DFT-HSE06 run on Sc2MnTiO6 [R3] finished: theoretical band gap = 3.38 eV
DFT-HSE06 run on Ba3As2P4N8O6 [P-1], under uniaxial strain of +2.4% in the [001] direction, other dimensions fixed finished: theoretical band gap = 5.22 eV
DD-RSH-CAM with spin-orbit coupling run on β-SrCN2, with r2SCAN cell and atomic positions finished: theoretical band gap = 5.96 eV
DFT-HSE06 run on Ga(SO4)F [C2/c] finished: theoretical band gap = 6.25 eV
DD-r2SCANH run on Na4RaP2 [R-3m] finished: theoretical band gap = 1.80 eV
DFT-r2SCAN run on La2CuS4 [P2_1/c] finished: theoretical band gap = 1.82 eV
DFT-r2SCAN run on BaAg2Pa2O7 [Immm] finished: theoretical band gap = 1.74 eV
DFT-HSE06 run on RbCrIO6 [C2] finished: theoretical band gap = 2.95 eV